{"compound": "Y₃Co", "space_group": "Pnma, orthorhombic", "method": "r2SCAN", "remark": "With all its spins parallel, the crystal lies 19 meV per spin above this order in r2SCAN, which is far less than in the model. So its spins don't follow the model, and none of these values can be relied on", "critical temperature for antiferromagnetic order [K]": 141, "magnetic ordering temperature in the mean-field approximation [K]": 187, "Curie-Weiss temperature θCW [K]": -135, "magnon bandwidth [meV]": 115, "speed of the fastest magnons [km s⁻¹]": 52, "lowest spin-wave speed c_min [km s⁻¹]": 35}
{"compound": "GaHfMoO₆", "space_group": "P4₂nm, tetragonal", "method": "r2SCAN+U", "critical temperature for antiferromagnetic order [K]": 13, "magnetic ordering temperature in the mean-field approximation [K]": 23, "Curie-Weiss temperature θCW [K]": -28, "magnon bandwidth [meV]": 14, "speed of the fastest magnons [km s⁻¹]": 9.1, "lowest spin-wave speed c_min [km s⁻¹]": 3.5}
{"compound": "Ba₂MnZrSe₅", "space_group": "Cmc2₁, orthorhombic", "method": "r2SCAN", "critical temperature for antiferromagnetic order [K]": 25, "magnetic ordering temperature in the mean-field approximation [K]": 138, "Curie-Weiss temperature θCW [K]": -137, "magnon bandwidth [meV]": 15, "speed of the fastest magnons [km s⁻¹]": 9.3}
{"compound": "SrVHO₂", "space_group": "P4/mmm, tetragonal", "method": "r2SCAN", "critical temperature for antiferromagnetic order [K]": 428, "magnetic ordering temperature in the mean-field approximation [K]": 646, "Curie-Weiss temperature θCW [K]": -551, "magnon bandwidth [meV]": 179, "speed of the fastest magnons [km s⁻¹]": 67, "lowest spin-wave speed c_min [km s⁻¹]": 26, "measured": "Néel temperature 378 K"}
{"compound": "Hf₂Co₂Ag", "space_group": "P4/mbm, tetragonal", "method": "r2SCAN", "critical temperature for antiferromagnetic order [K]": 470, "magnetic ordering temperature in the mean-field approximation [K]": 794, "Curie-Weiss temperature θCW [K]": 617, "magnon bandwidth [meV]": 877, "speed of the fastest magnons [km s⁻¹]": 69, "lowest spin-wave speed c_min [km s⁻¹]": 44}
{"compound": "FeRuP", "space_group": "P4/nmm, tetragonal", "method": "r2SCAN", "critical temperature for antiferromagnetic order [K]": 1370, "magnetic ordering temperature in the mean-field approximation [K]": 2350, "Curie-Weiss temperature θCW [K]": 2070, "magnon bandwidth [meV]": 826}
{"compound": "Na2CrH5", "space_group": "Pnma", "method": "r2SCAN", "critical temperature for antiferromagnetic order [K]": 55, "magnetic ordering temperature in the mean-field approximation [K]": 220, "Curie-Weiss temperature θCW [K]": -219, "magnon bandwidth [meV]": 38, "speed of the fastest magnons [km s⁻¹]": 14}
{"compound": "InGeMoO₆", "space_group": "P4₂nm, tetragonal", "method": "r2SCAN+U", "critical temperature for antiferromagnetic order [K]": 18, "magnetic ordering temperature in the mean-field approximation [K]": 24, "Curie-Weiss temperature θCW [K]": -23, "magnon bandwidth [meV]": 13, "speed of the fastest magnons [km s⁻¹]": 8.6, "lowest spin-wave speed c_min [km s⁻¹]": 4.2}
{"compound": "Cu2MgO4", "space_group": "Cmcm", "method": "r2SCAN", "critical temperature for antiferromagnetic order [K]": 454, "magnetic ordering temperature in the mean-field approximation [K]": 754, "Curie-Weiss temperature θCW [K]": -457, "magnon bandwidth [meV]": 279, "speed of the fastest magnons [km s⁻¹]": 95}